[r2SCAN+rVV10] rhombohedral PuTh3Cs4S8 (R-3m): cell volume V (hexagonal axes, Z = 3) = 1450 Å³